| formula | space group | system | theory | result |
|---|---|---|---|---|
| InMg2SbN4 | Pmn2_1 | Sn replacing In, in equilibrium with the competing phases the host would decompose into | r2SCAN with HSE06 band edges | defect formation energy with EF halfway between the VBM and CBM -0.46 eV |
| ordered NbW0.5Mo0.5 | Fm-3m | - | r2SCAN | net spin moment 0.00 μB per atom |
| Hf2NbCN2 | Imm2 | - | rMS-RPBEl | electronic DOS in a window of about ±0.2 eV centered on the Fermi energy 0.306 states/eV per atom |
| TbH2Br | R-3m | - | r2SCAN+rVV10 | effective mass of electrons 0.79 m₀ |